DFT results

We ran r2SCANh on Ti3ZrN4O2 in Cm, monoclinic and found that its cell volume (20 atoms) is 230.0 Å³ and its volume per atom is 11.50 Å³.

We ran RPBE on cubic cobaltosic oxide (remark: doubtful) and found that its unit cell volume (Z = 8) is 537.7 Å³.

When NbTaC2 in R-3m, rhombohedral is calculated with r2SCAN, the unit cell volume (hexagonal axes) is 134.2 Å³ and the number of atoms in the cell is 12.

When Mo4Nb in R-3m, rhombohedral is calculated with PBE, the volume of the unit cell (hexagonal axes, 15 atoms) is 252.5 Å³.

We ran MACE-MPA-0 (machine-learned potential) on Pd5PtGe2Si in Pm, monoclinic and found that its volume of the unit cell is 137.2 Å³ and its number of formula units Z is 1.

When BiY4Sb3 in Cmmm, orthorhombic is calculated with PBEsol, the cell volume is 464.7 Å³, the number of formula units Z is 2 and the volume per atom is 29.05 Å³.

When La5C in R-3m, rhombohedral is calculated with HSE06+D3(BJ), the unit cell volume (hexagonal axes, 18 atoms) is 545.4 Å³ and the volume per atom is 30.30 Å³.

We ran vdW-DF2 on PbSn2Te3 in P-3m1 and found that its unit cell volume is 231.5 Å³, its number of atoms in the cell is 6 and its volume per atom is 38.59 Å³.

We ran HISS on Pt3RuSr8 in Pm-3m, cubic and found that its unit-cell volume (Z = 1) is 403.8 Å³.

We ran r2SCAN+rVV10 on VTa3Se6 in P6322, hexagonal and found that its unit cell volume (20 atoms) is 397.0 Å³.

We ran r2SCAN+rVV10 on ScNaS2 in R-3m, rhombohedral and found that its unit cell volume (hexagonal axes) is 237.9 Å³, its number of formula units Z is 3 and its volume per atom is 19.82 Å³.

We ran SevenNet-0 (machine-learned potential) on SnFe3 in Fm-3m, cubic and found that its unit-cell volume is 219.8 Å³ and its number of atoms in the cell is 16.